Simulation summary

PET-OMat-S (machine-learned potential) predicts that tetragonal TaRu4Ge3 in I4/mmm has a unit cell volume (16 atoms) of 232.9 Å³.